{"formula": "Ba2RhBiN", "sg": "P4/mmm", "xc": "r2SCAN+rVV10", "wavelength (dip in reflectance) [nm]": 470, "reflectance (dip in reflectance) [%]": 36}
{"formula": "SnSc₂O₂", "sg": "I4/mmm", "xc": "r²SCAN", "wavelength (dip in reflectance) [nm]": 420, "reflectance (dip in reflectance) [%]": 31}
{"formula": "HgCsTe₂", "sg": "Cccm", "xc": "r2SCAN+rVV10", "wavelength (dip in reflectance) [nm]": 440, "reflectance (dip in reflectance) [%]": 25}
{"formula": "La2Pt2SbP", "sg": "P3m1", "xc": "r²SCAN", "wavelength (dip in reflectance) [nm]": 490, "reflectance (dip in reflectance) [%]": 38}
{"formula": "CuRu₃Hf₄", "sg": "Pmmm", "xc": "r²SCAN", "wavelength (dip in reflectance) [nm]": 420, "reflectance (dip in reflectance) [%]": 43}
{"formula": "LiMgPdSn-type GaNiCoMn", "xc": "r²SCAN", "wavelength (dip in reflectance) [nm]": 450, "reflectance (dip in reflectance) [%]": 36}
{"formula": "Pd₃MgSc₂", "sg": "P3̄m1", "xc": "r²SCAN", "wavelength (dip in reflectance) [nm]": 400, "reflectance (dip in reflectance) [%]": 29}
{"formula": "AgYAs₂", "sg": "Pnma", "xc": "r²SCAN", "wavelength (dip in reflectance) [nm]": 400, "reflectance (dip in reflectance) [%]": 43}
{"formula": "La4NiAl12", "sg": "Im-3m", "xc": "r²SCAN", "wavelength (dip in reflectance) [nm]": 530, "reflectance (dip in reflectance) [%]": 59}
{"formula": "FeCr", "sg": "P4/nmm", "xc": "r²SCAN", "wavelength (dip in reflectance) [nm]": 500, "reflectance (dip in reflectance) [%]": 55}
{"formula": "body-centered cubic niobium", "xc": "r²SCAN", "wavelength (dip in reflectance) [nm]": 570, "reflectance (dip in reflectance) [%]": 54}
{"formula": "GaZn₂La", "sg": "P6₃/mmc", "xc": "r²SCAN", "wavelength (dip in reflectance) [nm]": 420, "reflectance (dip in reflectance) [%]": 54}